First-principles data

La₃NiRh₂Sn₃ in P6̄2m, no. 189 by r2SCAN => V/N 22.6 Å³/atom
SrCuAu₄Ga₂ in R3̄m, no. 166 by r2SCAN => rigidity modulus 21.1 GPa, E 58.2 GPa, Poisson ratio 0.38, theoretical density 11.4 g/cm³, bulk modulus (K) 77.3 GPa, universal elastic anisotropy index 1.5
ZrAuIn in F4̄3m, no. 216, tin substituting for indium (SnIn), in the growth limit that most favours this defect by r2SCAN with HSE06 band edges (remark: Its formation energy is below zero at every Fermi level, so either the crystal takes up this defect in bulk, or a competing phase that would limit it isn't listed) => formation energy with the Fermi level at midgap -0.45 eV
CaAg₂HgBr₆ in R3, no. 146 by r2SCAN+rVV10 => convex hull distance ΔE_hull 40 meV per atom, cohesive energy 2.81 eV atom⁻¹, theoretical density 5.47 g/cm³, formation enthalpy with spin-orbit coupling -0.980 eV atom⁻¹